crystal & symmetry & method & result \\
\hline
SrMg2As2 & P-3m1 & MACE-MPA-0 (machine-learned potential) & volume of the unit cell 127.1 Å³; number of formula units Z 1 \\
bismuth arsenate & I4_1/amd & r2SCAN+D4 & volume of the unit cell 338.6 Å³; number of formula units Z 4 \\
TiAg & P4/mmm & DFT-LDA & volume of the unit cell (Z = 1) 31.31 Å³ \\
TiCu3Zn4 & P4/mmm & MS-PBEl & cell volume V 106.1 Å³; number of formula units Z 1 \\
Be2Si2AsP3 & C2 & HSE06 hybrid DFT & unit cell volume 273.8 Å³; number of formula units Z 2 \\
YHfPd6 & P6_3/mmc & r2SCAN meta-GGA & unit-cell volume 263.2 Å³; number of formula units Z 2 \\
Ca3SeSiC2 & Cmmm & vdW-DF-C09 & unit cell volume 344.6 Å³; number of atoms in the cell 14 \\
Cs2CdSn3Se8 & P2_12_12_1 & AM05 & volume of the conventional unit cell (Z = 4) 2056 Å³; volume per atom 36.72 Å³ \\